Simulation summary

DFT (LDA) run on Sn5Ge3 [P-43m] finished: volume of the conventional unit cell (8 atoms) = 229.4 Å³
DFT-PBE run on δ-niobium mononitride finished: unit cell volume (Z = 4) = 87.35 Å³, volume per atom = 10.92 Å³
r2SCAN+D4 run on GaWCl6 [Pm] finished: unit cell volume (Z = 2) = 426.9 Å³
MACE-MPA-0 (machine-learned potential) run on CdZn3O2Te2 [P-4m2] finished: cell volume V = 164.0 Å³, number of formula units Z = 1
DFT (LDA) run on Hf3Mn2Ag [P4/mmm] finished: unit cell volume = 96.09 Å³, number of formula units Z = 1, volume per atom = 16.02 Å³
DFT (LDA) run on germanium(IV) sulfide [I4/mcm] finished: volume of the unit cell = 216.4 Å³, number of formula units Z = 4
DFT-PBE run on Pb2ZrSnO6 [I4/m] finished: unit cell volume = 281.9 Å³, number of formula units Z = 2, volume per atom = 14.10 Å³
optB88-vdW run on In4GaP4Sb [Imm2] finished: unit cell volume = 539.1 Å³, number of formula units Z = 2
rev-vdW-DF2 run on yellow-phase cesium tin triiodide [Pnma] finished: unit-cell volume (20 atoms) = 871.4 Å³
DFT (r2SCAN) run on MnNi2 [Cmmm] finished: cell volume V = 138.0 Å³, number of formula units Z = 4
revTPSS run on Nb2VC3 [P-3m1] finished: cell volume V (Z = 1) = 63.27 Å³, volume per atom = 10.54 Å³
DFT-PBEsol run on ordered Hf3Te0.5S0.5 [I222] finished: unit cell volume = 637.8 Å³, number of atoms in the cell = 32
r2SCAN+D3 run on Cs2ZnGe3Se8 [P2_12_12_1] finished: conventional cell volume = 1688 Å³, number of formula units Z = 4
DFT-PBEsol run on BaMg2Ge2 [I4/mmm] finished: unit-cell volume (Z = 2) = 243.3 Å³
r2SCAN+rVV10 run on EuIrGe3 [I4mm] finished: cell volume (10 atoms) = 194.5 Å³
DFT (r2SCAN) run on Zn5Al3 [R-3m] finished: volume of the conventional unit cell (hexagonal axes, 24 atoms) = 362.9 Å³
r2SCAN+U run on Pt2VO6 [P2/m] finished: volume of the conventional unit cell (Z = 2) = 197.5 Å³
DFT (r2SCAN) run on Sc2ZrO [P6_3/mmc] finished: unit cell volume (8 atoms) = 139.9 Å³
PBEsol+D3(BJ) run on AlIn5As6 [P-31m] finished: volume of the conventional unit cell (Z = 1) = 256.2 Å³
DFT (r2SCAN) run on La2Cu3 [Cmce] finished: volume of the unit cell = 418.4 Å³, number of atoms in the cell = 20
DFT-PBE run on sodium yttrium fluoride [R-3m] finished: conventional cell volume (hexagonal axes, Z = 3) = 260.9 Å³
DFT (r2SCAN) run on Lu15In4TiN20 [R3m] finished: unit-cell volume (hexagonal axes) = 1552 Å³, number of formula units Z = 3, volume per atom = 12.93 Å³
SOGGA11 run on Fe6SnSi [P4/mmm] finished: cell volume = 103.3 Å³, number of formula units Z = 1
DFT-PBEsol run on ZrWC [P3m1] finished: unit-cell volume (3 atoms) = 42.39 Å³
EAM (force field) run on Au8Ag3 [C2/m] finished: unit cell volume = 369.5 Å³, number of atoms in the cell = 22
hybrid DFT (HSE06) run on Ca6SiGeO2 [Fm-3m] finished: cell volume = 839.2 Å³, number of formula units Z = 4, volume per atom = 20.98 Å³
PBE+U run on EuAgHg [Pnma] finished: unit cell volume (Z = 4) = 325.8 Å³, volume per atom = 27.15 Å³
DFT-PBEsol run on tetragonal NbRu finished: cell volume V = 30.90 Å³, number of atoms in the cell = 2
rev-vdW-DF2 run on arsane [R3] finished: unit cell volume (hexagonal axes, Z = 3) = 202.6 Å³
WC run on Ti2NbVO8 [C222] finished: volume of the unit cell (24 atoms) = 280.2 Å³, volume per atom = 11.67 Å³
DFT (r2SCAN) run on Ni5ZnSb [P4/mmm] finished: unit cell volume = 90.23 Å³, number of atoms in the cell = 7
DFT (r2SCAN) run on Ag4Cd2Si2SeS7 [Pm] finished: conventional cell volume = 362.2 Å³, number of formula units Z = 1